DFT results

| Compound | Symmetry | Case | Theory | Remark | Result |
|---|---|---|---|---|---|
| monoclinic Al7BN8 | Cm, monoclinic | Sn-on-Al substitution, 4b position, fractional coordinates 0.34, 0.24, 0.17, optimal growth conditions for forming the defect | r2SCAN with HSE06 band edges | - | formation energy E_f of the defect with charge +1 for a Fermi level at the top of the valence band -0.60 eV; formation energy E_f of the defect with charge 0 for a Fermi level at the top of the valence band 3.28 eV; formation energy E_f of the defect with charge -1 for a Fermi level at the top of the valence band 7.34 eV |
| monoclinic ErMoO4Cl | C2/m, monoclinic | Cr-on-Mo substitution, under the most favorable growth conditions for the defect | r2SCAN with HSE06 band edges | further charges may be stable | formation energy E_f of the defect with charge 0 for a Fermi level at the top of the valence band 1.64 eV; formation energy E_f of the defect with charge -1 for a Fermi level at the top of the valence band 4.10 eV; formation energy E_f of the defect with charge -2 for a Fermi level at the top of the valence band 7.36 eV |
| cubic stannic sulfide | Fd-3m, cubic | N-on-S substitution, under the most favorable growth conditions for the defect | r2SCAN with HSE06 band edges | - | formation energy E_f of the defect with charge +3 for a Fermi level at the top of the valence band 0.90 eV; formation energy E_f of the defect with charge +2 for a Fermi level at the top of the valence band 1.55 eV; formation energy E_f of the defect with charge 0 for a Fermi level at the top of the valence band 3.25 eV; formation energy E_f of the defect with charge -1 for a Fermi level at the top of the valence band 4.59 eV |
| rock-salt BaS | Fm-3m | F on S's site, in the growth that favours it most | r2SCAN+rVV10 with HSE06 band edges | - | formation energy E_f of the defect with charge +1 for a Fermi level at the top of the valence band -2.25 eV; formation energy E_f of the defect with charge 0 for a Fermi level at the top of the valence band 0.83 eV |
| La2MgNiO6 | R-3 | La vacancy, in the growth that favours it most | r2SCAN with HSE06 band edges | further charges may be stable | formation energy E_f of the defect with charge -2 for a Fermi level at the top of the valence band 7.94 eV; formation energy E_f of the defect with charge -3 for a Fermi level at the top of the valence band 8.97 eV |
| K2HfH6 | P-62m | Hf on K's site, in equilibrium with the phases into which the crystal would decompose | r2SCAN with HSE06 band edges | - | formation energy E_f of the defect with charge +3 for a Fermi level at the top of the valence band -5.38 eV; formation energy E_f of the defect with charge +2 for a Fermi level at the top of the valence band -2.77 eV; formation energy E_f of the defect with charge +1 for a Fermi level at the top of the valence band 0.59 eV; formation energy E_f of the defect with charge 0 for a Fermi level at the top of the valence band 4.10 eV; formation energy E_f of the defect with charge -1 for a Fermi level at the top of the valence band 8.48 eV; formation energy E_f of the defect with charge -2 for a Fermi level at the top of the valence band 13.73 eV |
| wurtzite aluminium antimonide | - | Sb-on-Al antisite, under the most favorable growth conditions for the defect | r2SCAN+rVV10 with HSE06 band edges | further charges may be stable | formation energy E_f of the defect with charge -4 for a Fermi level at the top of the valence band 8.53 eV |
| ilmenite-type zinc metagermanate | R-3, rhombohedral | H at an interstitial site, under the most favorable growth conditions for the defect | r2SCAN with HSE06 band edges | - | formation energy E_f of the defect with charge +1 for a Fermi level at the top of the valence band -1.97 eV; formation energy E_f of the defect with charge 0 for a Fermi level at the top of the valence band 2.43 eV |
| Cu2Ga2SeS3 | C2 | S on Se's site, in the growth that favours it most | r2SCAN with HSE06 band edges | - | formation energy E_f of the defect with charge 0 for a Fermi level at the top of the valence band -0.01 eV |
| monoclinic silver(I) tellurite | P21/c, monoclinic | O vacancy defect, 4e site (0.14, 0.61, 0.63), in equilibrium with the decomposition products of the host | r2SCAN with HSE06 band edges | further charges may be stable; From another starting structure this defect rearranged the whole cell, so a lower form exists, its energies are upper limits, and its levels may be wrong | formation energy E_f of the defect with charge +2 for a Fermi level at the top of the valence band -0.18 eV; formation energy E_f of the defect with charge +1 for a Fermi level at the top of the valence band 0.61 eV; formation energy E_f of the defect with charge 0 for a Fermi level at the top of the valence band 1.73 eV |
| CuGaOS | P21/c | O on S's site, in the growth that favours it most | r2SCAN with HSE06 band edges | - | formation energy E_f of the defect with charge 0 for a Fermi level at the top of the valence band 1.26 eV |
| hexagonal lanthanum fluoroselenide | P63/mmc, hexagonal | Br-on-Se substitution, under the most favorable growth conditions for the defect | r2SCAN with HSE06 band edges | further charges may be stable | formation energy E_f of the defect with charge +1 for a Fermi level at the top of the valence band -2.33 eV; formation energy E_f of the defect with charge 0 for a Fermi level at the top of the valence band 0.28 eV |